When orthorhombic SrHg2(011) [Imma, #74] (Hg termination above Sr) is calculated with r²SCAN, the direction-averaged surface stress (tensile positive) is 0.4 N/m.

We ran r2SCAN+U+rVV10 on triclinic In2Cr3F8(01-1) [P-1, #2] (In (out of InF) termination above F, F, Cr, InF, F, Cr, F, F (out of InF) and Cr) and found that its direction-averaged surface stress (tensile positive) is 0.3 N/m.

We ran r2SCAN+U on the (210) surface plane of orthorhombic MnFeO(BO3) [Pnma, #62] (3 O termination above O) and found that its direction-averaged surface stress (tensile positive) is 1.6 N/m.

We ran r²SCAN on the (10-12) surface of YbCuSi [P63/mmc] (ending in CuSi over 2 Yb) and found that its direction-averaged surface stress (tensile positive) is 1.5 N/m.